## Ca5MgZn6 (Immm)
r²SCAN results
colour CIELAB (L*): 80
colour CIELAB (a*): 0.00
colour CIELAB (b*): -1
colour CIELAB (C*): 1

## IrMg5Rh2 (I4/mmm)
r²SCAN results
colour CIELAB (L*): 84
colour CIELAB (a*): -3
colour CIELAB (b*): 8
colour CIELAB (C*): 8

## Ta3Pd2 (I4/mmm)
r²SCAN results
colour CIELAB (L*): 76
colour CIELAB (a*): 2
colour CIELAB (b*): -1
colour CIELAB (C*): 3

## CuGe4La2Pd (Amm2)
r²SCAN results
colour CIELAB (L*): 77
colour CIELAB (a*): 0.00
colour CIELAB (b*): 6
colour CIELAB (C*): 6

## AuLaPtSn2 (P4/nmm)
r²SCAN results
colour CIELAB (L*): 76
colour CIELAB (a*): -2
colour CIELAB (b*): 3
colour CIELAB (C*): 4

## Nb5Si6Ti5 (Amm2)
r²SCAN results
colour CIELAB (L*): 79
colour CIELAB (a*): -1
colour CIELAB (b*): 4
colour CIELAB (C*): 4

## MoPt2 (Cmcm)
r²SCAN results
colour CIELAB (L*): 82
colour CIELAB (a*): 0.00
colour CIELAB (b*): -1
colour CIELAB (C*): 1

## In2PdSr (Cmcm)
r²SCAN results
colour CIELAB (L*): 77
colour CIELAB (a*): -2
colour CIELAB (b*): -1
colour CIELAB (C*): 2

## Ge7La3 (Cmmm)
r²SCAN results
colour CIELAB (L*): 80
colour CIELAB (a*): 4
colour CIELAB (b*): 3
colour CIELAB (C*): 5

## Ca4AuBi2 (R-3m)
r2SCAN+rVV10 results
colour CIELAB (L*): 69
colour CIELAB (a*): -2
colour CIELAB (b*): -15
colour CIELAB (C*): 15

## WPdPt14 (P4/mmm)
r²SCAN results
colour CIELAB (L*): 89
colour CIELAB (a*): 1
colour CIELAB (b*): 1
colour CIELAB (C*): 2

## Sr2Au6Sn3 (P-62m)
r²SCAN results
colour CIELAB (L*): 80
colour CIELAB (a*): -1
colour CIELAB (b*): 8
colour CIELAB (C*): 8

## Ag2La3Zn3 (Cmcm)
r²SCAN results
colour CIELAB (L*): 83
colour CIELAB (a*): 1
colour CIELAB (b*): 6
colour CIELAB (C*): 6

## NaYCu2P2 (P-3m1)
r²SCAN results
colour CIELAB (L*): 73
colour CIELAB (a*): -4
colour CIELAB (b*): 15
colour CIELAB (C*): 15

## Au2InZn8 (C2/m)
r²SCAN results
colour CIELAB (L*): 90
colour CIELAB (a*): 0.00
colour CIELAB (b*): -1
colour CIELAB (C*): 1

## Al8BaCa3 (P3m1)
r²SCAN results
colour CIELAB (L*): 80
colour CIELAB (a*): 1
colour CIELAB (b*): -2
colour CIELAB (C*): 2

## IrPPr (I4_1md)
r²SCAN results
colour CIELAB (L*): 76
colour CIELAB (a*): -2
colour CIELAB (b*): 3
colour CIELAB (C*): 4

## AlAu3Pd3 (Cmmm)
r²SCAN results
colour CIELAB (L*): 80
colour CIELAB (a*): 1
colour CIELAB (b*): 5
colour CIELAB (C*): 5

## Au6InMg5 (Immm)
r²SCAN results
colour CIELAB (L*): 94
colour CIELAB (a*): 0.00
colour CIELAB (b*): 0.00
colour CIELAB (C*): 1

## NbNiPt5 (P4/mmm)
r²SCAN results
colour CIELAB (L*): 81
colour CIELAB (a*): 0.00
colour CIELAB (b*): -5
colour CIELAB (C*): 5

## Ge4In2Sr3 (C2/m)
r²SCAN results
colour CIELAB (L*): 77
colour CIELAB (a*): 0.00
colour CIELAB (b*): -2
colour CIELAB (C*): 2

## MgNi2In4 (R-3m)
r²SCAN results
colour CIELAB (L*): 79
colour CIELAB (a*): 3
colour CIELAB (b*): -7
colour CIELAB (C*): 7

## MgCuZn (P-4m2)
r²SCAN results
colour CIELAB (L*): 87
colour CIELAB (a*): 4
colour CIELAB (b*): 3
colour CIELAB (C*): 5

## LaZn3Al (Cmme)
r²SCAN results
colour CIELAB (L*): 79
colour CIELAB (a*): 1
colour CIELAB (b*): -2
colour CIELAB (C*): 2

## MnNb2Ru (Fm-3m)
r²SCAN results
colour CIELAB (L*): 84
colour CIELAB (a*): 0.00
colour CIELAB (b*): 2
colour CIELAB (C*): 2

## Mo3Si2V3 (Pmm2)
r²SCAN results
colour CIELAB (L*): 82
colour CIELAB (a*): 0.00
colour CIELAB (b*): 2
colour CIELAB (C*): 2

## Ba2Ge2Sr (C2/c)
r²SCAN results
colour CIELAB (L*): 71
colour CIELAB (a*): 0.00
colour CIELAB (b*): -8
colour CIELAB (C*): 8

## VWMn4 (F-43m)
r²SCAN results
colour CIELAB (L*): 82
colour CIELAB (a*): -1
colour CIELAB (b*): 1
colour CIELAB (C*): 1

## In5PdSr (P4/mmm)
r²SCAN results
colour CIELAB (L*): 88
colour CIELAB (a*): 2
colour CIELAB (b*): 2
colour CIELAB (C*): 3

## Pt2RhTi (P4/mmm)
r²SCAN results
colour CIELAB (L*): 84
colour CIELAB (a*): 2
colour CIELAB (b*): -5
colour CIELAB (C*): 6

## IrNb2Ti2 (I4/mmm)
r²SCAN results
colour CIELAB (L*): 83
colour CIELAB (a*): 1
colour CIELAB (b*): 6
colour CIELAB (C*): 6

## SrAu2Zn3 (C2/m)
r²SCAN results
colour CIELAB (L*): 87
colour CIELAB (a*): 1
colour CIELAB (b*): -1
colour CIELAB (C*): 1